Computed values

We ran r²SCAN on the (101) surface of TlAgZn2As2Se4S2 in I222 and found that its surface ionization energy is 5.56 eV.